{"formula": "V₃Co₂NiSi₃", "sg": "Amm2", "xc": "DFT-r2SCAN", "cell volume [Å³]": 218.2, "number of formula units Z": 2}
{"formula": "LiTaO₃", "sg": "P4mm", "xc": "DFT-PBE", "unit cell volume [Å³]": 62.00, "number of atoms in the cell": 5, "volume per atom [Å³]": 12.40}
{"formula": "BaSrAuP", "sg": "F4̄3m", "xc": "DFT (LDA)", "cell volume [Å³]": 425.4, "number of atoms in the cell": 16, "volume per atom [Å³]": 26.59}
{"formula": "GeSn", "sg": "Pmna", "xc": "r²SCAN+rVV10", "volume of the conventional unit cell [Å³]": 226.4, "number of atoms in the cell": 8}
{"formula": "Cs2Pd2PtS4", "sg": "Fmmm", "xc": "DFT-PBEsol", "cell volume (36 atoms) [Å³]": 939.8, "volume per atom [Å³]": 26.11}
{"formula": "In₂AlGaS₄", "sg": "P1", "xc": "PET-OMAD-S (machine-learned potential)", "volume of the unit cell [Å³]": 556.6, "number of atoms in the cell": 24}
{"formula": "Mo₂CoB₂", "sg": "Immm", "xc": "DFT-PBEsol", "unit cell volume (10 atoms) [Å³]": 100.2, "volume per atom [Å³]": 10.02}
{"formula": "TaAu₂", "sg": "I4/mmm", "xc": "HISS", "volume of the unit cell (Z = 2) [Å³]": 102.8}
{"formula": "CuInSe₂", "sg": "R3̄m", "xc": "DFT-PBEsol", "unit cell volume (hexagonal axes, Z = 3) [Å³]": 313.1}
{"formula": "InAlS₃", "sg": "R32", "xc": "PET-OMAD-S (machine-learned potential)", "unit cell volume (hexagonal axes) [Å³]": 584.0, "number of formula units Z": 6}
{"formula": "Sr₂Au₃AlSn₄", "sg": "P4̄m2", "xc": "DFT-r2SCAN", "conventional cell volume [Å³]": 248.7, "number of atoms in the cell": 10, "volume per atom [Å³]": 24.87}
{"formula": "Cs₂HgTiF₆", "sg": "Fm3̄m", "xc": "r²SCAN+rVV10", "volume of the conventional unit cell [Å³]": 852.8, "number of atoms in the cell": 40}
{"formula": "Cu₄Te₅O₁₂Cl₄", "sg": "P4/n", "xc": "DFT-r2SCAN", "volume of the unit cell (50 atoms) [Å³]": 828.5, "volume per atom [Å³]": 16.57}
{"formula": "Pt₃IrGe₂Si₂", "sg": "Pm", "xc": "DFT-PBEsol", "unit cell volume (8 atoms) [Å³]": 122.2}
{"formula": "BeZnO2", "sg": "I-42d", "xc": "DFT-PBEsol", "unit cell volume [Å³]": 144.0, "number of formula units Z": 4, "volume per atom [Å³]": 9.001}
{"formula": "AgMg₂GaS₄", "sg": "I4̄2m", "xc": "DFT-HSE06", "unit cell volume [Å³]": 355.7, "number of atoms in the cell": 16}
{"formula": "YPt₂B₂", "sg": "Fddd", "xc": "DFT-r2SCAN", "cell volume V (40 atoms) [Å³]": 606.9, "volume per atom [Å³]": 15.17}
{"formula": "rock-salt ScS", "sg": "Fm3̄m", "xc": "DFT-r2SCAN", "unit cell volume [Å³]": 141.3, "number of atoms in the cell": 8, "volume per atom [Å³]": 17.67}
{"formula": "Zn₂GaAl₃O₈", "sg": "R3̄m", "xc": "DFT-r2SCAN", "volume of the conventional unit cell (hexagonal axes) [Å³]": 404.9, "number of formula units Z": 3}
{"formula": "Cs₄WO₅", "sg": "C2", "xc": "DFT-r2SCAN", "unit cell volume (20 atoms) [Å³]": 473.4}
{"formula": "Ba₄Ag₃Ge₂₀", "sg": "Pm3̄n", "xc": "optB86b-vdW", "unit cell volume (Z = 2) [Å³]": 1289, "volume per atom [Å³]": 23.87}
{"formula": "In₃BP₃As", "sg": "Cm", "xc": "GFN1-xTB (tight binding)", "conventional cell volume (Z = 2) [Å³]": 360.8, "volume per atom [Å³]": 22.55}
{"formula": "SrGaN", "sg": "P4/nmm", "xc": "DFT-HSE06", "cell volume [Å³]": 112.4, "number of atoms in the cell": 6, "volume per atom [Å³]": 18.73}
{"formula": "MoPBr", "sg": "P6₃mc", "xc": "r²SCAN+D3(BJ)-ATM", "volume of the unit cell [Å³]": 115.5, "number of atoms in the cell": 6}